triclinic C16H32CoN6O14 (P-1) was studied in r2SCAN+rVV10, where its energy of formation equals -0.6 eV per atom. Within r2SCAN+rVV10, tetragonal FrSrSb (francium strontium antimonide) (P4/nmm) is found to have an energy of formation of -1.0 eV per atom. Within r2SCAN+rVV10, orthorhombic LiSi2As3 (Cmc21) is found to have an energy of formation of -0.3 eV per atom. cubic Np-Cd compound NpCd11 (Pm-3m) was studied in DFT-r2SCAN, where its energy of formation equals -0.1 eV per atom. Within DFT-r2SCAN, cubic Mg4Ir7Si6 (magnesium iridium silicide) (Im-3m) is found to have an energy of formation of -0.7 eV per atom. tetragonal Ca-Ir-Sn compound CaIrSn3 (I4mm) was studied in DFT-PBEsol, where its energy of formation equals -0.4 eV per atom. Within DFT-HSE06, rhombohedral CaZr(BO3)2 (R-3) is found to have an energy of formation of -3.1 eV per atom. orthorhombic Cs2MgSn3Se8 (cesium magnesium tin selenide) (P212121) was studied in LAK, where its energy of formation equals -0.8 eV per atom. In the lab, TbN (Fm-3m) shows a formation enthalpy of -332 kJ/mol (rock salt). rock-salt TbN was studied in LAK, where its energy of formation equals -1.8 eV per atom. Within DFT-r2SCAN, hexagonal Ba3(BO3)As (P63/mmc) is found to have an energy of formation of -2.5 eV per atom. orthorhombic Ag2CuCl2F (Cmc21) was studied in r2SCAN+rVV10, where its energy of formation equals -0.8 eV per atom. Within SevenNet-0+D3(BJ) (machine-learned potential), monoclinic Sr2TaNbF14 (strontium tantalum niobium fluoride) (Pm) is found to have an energy of formation of -3.4 eV per atom.